Computed values

Within r2SCAN+rVV10, Ba2ZnN2 (space group I4/mmm) is found to have a magnetic moment of 0.00 μB/formula unit.

CuNi2Sc2Si5 (space group Ibam, orthorhombic) was studied in DFT (r2SCAN), where its magnetic moment equals 0.00 μB per formula unit.

NiNaOF2 (space group P-1, triclinic) was studied in DFT (r2SCAN), where its magnetic moment per formula unit equals 0.00 μB.

Fe3LuBa2O8 (space group P4/mmm, tetragonal) was studied in r2SCAN+U, where its total spin moment equals 0.00 μB/formula unit.

TiAlBr6 (space group R-3) was studied in r2SCAN-L (remark: another spin order may be lower), where its total spin moment equals 1.00 μB per formula unit.

Within optPBE-vdW, Fe2PdCo2 (space group C2/m, monoclinic) (remark: another spin order may be lower) is found to have a net moment of 9.02 μB/formula unit.

Within r2SCAN+rVV10, CuAc2KSe4 (space group I-42d, tetragonal) is found to have a magnetic moment per formula unit of 0.00 μB.

Within DFT (PBE), Cs2BeSiS4 (space group Fddd) is found to have a total magnetic moment of 0.00 μB per formula unit.